Simulation summary

NiCo2Cd3 [P4/mmm] / PET-OMat-S (machine-learned potential) / unit cell volume (Z = 1) 91.59 Å³
hexagonal WMoS₄ [No. 187] / GFN1-xTB (tight binding) (remark: doubtful: it relaxed to a cell whose proportions differ from the given one's by over 8%) / volume of the conventional unit cell (6 atoms) 103.8 Å³
orthorhombic Si₅C₃Ge₂ [No. 44] / GGA-PBE / volume of the unit cell (Z = 2) 273.0 Å³
tetragonal RbAg₃BrICl₂ [No. 123] / GGA-PBEsol / unit-cell volume 215.1 Å³ / number of atoms in the cell 8 / volume per atom 26.89 Å³
tetragonal SrY₃In₄ [No. 123] / r²SCAN / conventional cell volume 223.0 Å³ / number of atoms in the cell 8 / volume per atom 27.88 Å³
monoclinic SrCa₅Ga₄As₈ [No. 5] / r²SCAN / unit cell volume 892.6 Å³ / number of formula units Z 2
HfNbF6 [Fm-3m] / r²SCAN / unit-cell volume 567.8 Å³ / number of formula units Z 4 / volume per atom 17.74 Å³
tetragonal CdGeN₂ [No. 122] / r²SCAN / unit cell volume (Z = 4) 210.2 Å³
monoclinic HfTi₃O₈ [No. 12] / PET-OMat-S (machine-learned potential) / unit-cell volume (24 atoms) 268.3 Å³
hexagonal NbP [No. 187] / BLYP / volume of the conventional unit cell (Z = 1) 33.78 Å³
Rb3AuI2 [I4/mmm] / r²SCAN / unit-cell volume (12 atoms) 578.3 Å³
TiAl3-type TaGa₃ / r²SCAN / cell volume (Z = 2) 124.5 Å³
stannite Cu₂ZnSnS₄ / LDA / volume of the unit cell 302.1 Å³ / number of atoms in the cell 16
CdSn2I6 [R-3] / r²SCAN+rVV10 / cell volume (hexagonal axes) 1058 Å³ / number of formula units Z 3
orthorhombic NiGe [No. 62] / SevenNet-l3i5 (machine-learned potential) / volume of the unit cell (8 atoms) 108.7 Å³
monoclinic KAgCdS₂ [No. 13] / GGA-PBEsol / cell volume V 255.1 Å³ / number of formula units Z 2